## Y6NiBr10 [P-1], holes
HSE06 + spin-orbit coupling results
Seebeck coefficient at 600 K (doping 1e+18 per cm³): 659 μV/K
Seebeck coefficient at 600 K (doping 1e+19 per cm³): 469 μV/K
Seebeck coefficient at 600 K (doping 1e+20 per cm³): 273 μV/K
Seebeck coefficient at 600 K (doping 1e+21 per cm³): 91 μV/K

## TiTa2Si2 [P4/mbm, no. 127]
DFT-r2SCAN results
absorption of a small sphere in water (400 to 700 nm): 14 μm²/μm³
absorption of a small sphere in water (700 to 1350 nm): 4.1 μm²/μm³

## LaCu2Al2 [I4/mmm]
DFT-r2SCAN results
volume: 19.0 Å³ per atom

## arsenopyrite-type RhP2 [P21/c, no. 14], interstitial H
r2SCAN with HSE06 band edges results
remark: further charges may be stable
zero phonon line (hole capture at charge -1): 0.55 eV
relaxation energy (hole capture at charge -1): 0.22 eV
mean phonon energy (hole capture at charge -1): 52 meV
lower bound on the Huang Rhys factor (hole capture at charge -1): 4.1
classical barrier to nonradiative capture (hole capture at charge -1): 0.13 eV
emission peak if radiative (hole capture at charge -1): 0.34 eV